DFT results

With GGA-PBEsol, we obtain for RuCaSr2Se6 (#87) a volume of the unit cell (20 atoms) of 503.0 Å³ and a volume per atom of 25.15 Å³.

Calculations on HgPt3Te2 (R-3m) with r2SCAN+rVV10 yield a volume of the unit cell (hexagonal axes) of 462.8 Å³ and a number of formula units Z of 3.

Calculations on Rb6Fr2TeSe3 (#42) with GGA-PBEsol yield a volume of the unit cell (48 atoms) of 2216 Å³ and a volume per atom of 46.17 Å³.

Calculations on Pd3Si (Pm-3m) with r²SCAN yield a conventional cell volume (4 atoms) of 56.68 Å³ and a volume per atom of 14.17 Å³.

Calculations on ScHf2ZrN5 (Cmcm) with r²SCAN yield a unit cell volume (Z = 4) of 427.7 Å³.

With PET-OMat-S (machine-learned potential), we obtain for GaAl2P3 (#36) a volume of the conventional unit cell of 501.4 Å³ and a number of formula units Z of 4.

With DFT-LDA, we obtain for Ti2SSe2Te (#6) a unit cell volume (12 atoms) of 259.4 Å³.

With r²SCAN, we obtain for LaCrCoSi2 (P4/nmm) a unit cell volume (10 atoms) of 173.6 Å³.

With GFN1-xTB (tight binding), we obtain for TiO2 (#62) (remark: doubtful: it relaxed to a cell whose proportions differ from the given one's by over 8%) a unit cell volume of 178.1 Å³ and a number of atoms in the cell of 12.

With MACE-MPA-0 (machine-learned potential), we obtain for Ga4P3N (#221) a cell volume V (Z = 1) of 120.3 Å³ and a volume per atom of 15.04 Å³.

Calculations on Bi2FeLa6 (#189) with r2SCAN+rVV10 yield a volume of the unit cell (Z = 1) of 288.2 Å³.

With r2SCAN+rVV10, we obtain for Be2LaSi2 (#139) a unit-cell volume (10 atoms) of 159.9 Å³.

Calculations on Na2KCsSeTe (#99) with mBEEF yield a conventional cell volume of 209.6 Å³ and a number of formula units Z of 1.

Calculations on Ge2Si (#156) with GGA-PBE yield a cell volume of 135.2 Å³ and a number of formula units Z of 2.

With r²SCAN, we obtain for AuNi2 (#164) a unit cell volume of 39.79 Å³ and a number of atoms in the cell of 3.

With GGA-PBEsol, we obtain for PdPtSi2 (#26) a conventional cell volume (Z = 2) of 117.8 Å³.

Calculations on Ru2Re (#194) with PET-OMat-S (machine-learned potential) yield a volume of the conventional unit cell (Z = 2) of 85.15 Å³.

With r2SCAN+rVV10, we obtain for Bi4AgTe7 (#164) a conventional cell volume of 396.0 Å³ and a number of atoms in the cell of 12.

With SevenNet-0 (machine-learned potential), we obtain for HgCuNaSiSSe3 (#1) a cell volume of 201.5 Å³, a number of formula units Z of 1 and a volume per atom of 25.19 Å³.

With r²SCAN, we obtain for Pd3YB (#221) a unit cell volume (Z = 1) of 79.00 Å³.

With MACE-MPA-0 (machine-learned potential), we obtain for YAl3P3N (Cm) a cell volume V (Z = 2) of 317.2 Å³.

With RPBE, we obtain for Cr2O3 (R-3c) a cell volume (hexagonal axes) of 300.6 Å³, a number of formula units Z of 6 and a volume per atom of 10.02 Å³.

With PBE+U, we obtain for Sr2MnPt2O7 (P-421m) a unit cell volume (Z = 2) of 378.2 Å³.

With r2SCAN+rVV10, we obtain for Tl2BrCl (#166) a unit cell volume (hexagonal axes) of 408.1 Å³ and a number of formula units Z of 3.

Calculations on Y2Co2I (Cmmm) with r²SCAN yield a volume of the unit cell of 232.8 Å³, a number of atoms in the cell of 10 and a volume per atom of 23.28 Å³.

With r2SCAN+rVV10, we obtain for Ti3MnSe6 (#148) a volume of the conventional unit cell (hexagonal axes) of 619.8 Å³ and a number of atoms in the cell of 30.

With r2SCAN+rVV10, we obtain for NaZnAsO4 (P63) a unit cell volume (42 atoms) of 569.9 Å³.

With r²SCAN, we obtain for Y16CoSe15S16 (P1) a volume of the unit cell of 1152 Å³ and a number of atoms in the cell of 48.

With r2SCAN+rVV10, we obtain for Ta4V4Fe3Co (P4/nbm) a unit cell volume (24 atoms) of 334.8 Å³ and a volume per atom of 13.95 Å³.

With SCAN+rVV10, we obtain for BaPtH2 (R-3m) a unit cell volume (hexagonal axes, Z = 3) of 221.7 Å³.

Calculations on Hg3CdSeTe3 (#8) with GGA-PBE yield a cell volume V of 562.4 Å³ and a number of formula units Z of 2.

Calculations on ZnCd5S4TeSe (#6) with PET-MAD-S 1.6 (machine-learned potential) yield a cell volume V of 315.7 Å³ and a number of atoms in the cell of 12.